Calculated properties

CsLuCuTe₃ in No. 11; r²SCAN+rVV10; volume: 34.5 Å³/atom
Cs4BeGa3Ti3O12(AsO4) in P1; r2SCAN; net magnetic moment: 0.00 μB/atom
CaPb3Ge2O8 in C2, -0.5% uniaxial strain along [010]; r²SCAN+SOC; mean electron effective mass: 1.27 m_e
SbI₃Br₂Cl₆ in No. 2, at 1.5 GPa; rVV10; lowest optical phonon at the zone centre (negative if imaginary): 44.97 cm⁻¹
Ca2AuP in Fm-3m; r2SCAN; gap slope with pressure: -19.7 meV/GPa; calculated gap slope with log volume: 1.16 eV; hydrostatic bulk modulus: 58.7 GPa
Ca₇NbSi₂N₉(010) in No. 11, outermost layer Ca, subsurface 2 Ca, from the bulk band edges; HSE06; surface ionization energy: 3.14 eV
Sc₆As₅S in No. 12; r2SCAN; volume: 20.1 Å³/atom
yttrium(III) fluoride in No. 185; r2SCAN; density: 5.28 g/cm³; vs experiment: YF3 (Pnma): density = 5.069 g/cm³